{"formula": "Hg4OTe3", "sg": "P3m1", "xc": "r²SCAN", "lowest optical-branch frequency at the BZ center (negative for an imaginary mode) [cm⁻¹]": -140.9}
{"formula": "orthorhombic ordered TiPtGe0.75Si0.25", "sg": "Amm2", "xc": "r²SCAN", "lowest optical-branch frequency at the BZ center (negative for an imaginary mode) [cm⁻¹]": 89.06, "average lattice thermal conductivity at 300 K [W/(m K)]": 21.85, "mean κ_lat of the monoisotopic crystal at T = 300 K [W/(m K)]": 22.27}